{"formula": "Sc4MgRhCu2", "sg": "No. 166", "xc": "r2SCAN", "volume-normalized absorption cross section of a small nanosphere in water (400–700 nm) [μm²/μm³]": 22, "volume-normalized absorption cross section of a small nanosphere in water (700–1350 nm) [μm²/μm³]": 7.8}
{"formula": "Dy6Ni17Si6", "sg": "No. 225", "xc": "r2SCAN", "V/N [Å³/atom]": 13.7}
{"formula": "K3CePa3Se8", "sg": "No. 166", "xc": "r2SCAN+rVV10", "mean K Bader volume [Å^3]": 21.8, "mean Ce Bader volume [Å^3]": 21.2, "mean Pa Bader volume [Å^3]": 22.4, "mean Se Bader volume [Å^3]": 38.9}
{"formula": "Ti6O", "sg": "No. 162", "case": "uniaxial strain ε = +2.4% along [0001]", "xc": "r2SCAN-L", "calculated VBM–CBM gap [eV]": 0.00}
{"formula": "CaGeTe2", "sg": "No. 6", "xc": "r2SCAN+rVV10, quasi-harmonic to first order", "r2SCAN thermal pressure coefficient at 300 K [MPa/K]": 1.23, "Grüneisen γ (300 K, r²SCAN)": 0.94}
{"formula": "HgCd2O3", "sg": "No. 166", "case": "cadmium-site vacancy", "xc": "HSE06", "remark": "further charges may be stable", "(2+/+) charge transition level above the VBM [eV]": 0.55, "(2+/+) charge transition level below the CBM [eV]": 0.76, "(+/2-) charge transition level above the VBM [eV]": 0.76, "(+/2-) charge transition level below the CBM [eV]": 0.56}
{"formula": "CaAgScS3", "sg": "No. 11", "case": "scandium-on-calcium antisite, at the defect's most favorable μ limit", "xc": "r2SCAN with HSE06 band edges", "defect formation energy at mid-gap [eV]": 1.07}
{"formula": "Ag(111) on BaNiO3(10-10)", "xc": "r2SCAN+rVV10", "shortest interfacial contact distance [angstrom]": 2.38, "interface dipole Δ [eV]": 2.03}